Simulation summary

crystal  space group  method  magnitude of the longitudinal piezoelectric coefficient d33 along c [pC/N]
Ac3AlS6  Cmc21  r²SCAN, for one domain at 0 K  0.2